Calculations on Tl4Y3NpTe8 (R-3m, no. 166) with r2SCAN+rVV10 yield a ΔE_hull of 2 meV atom⁻¹, a cohesive energy E_c of 4.15 eV per atom, a density of 7.04 g cm⁻³ and a formation energy per atom including spin-orbit coupling of -1.114 eV per atom.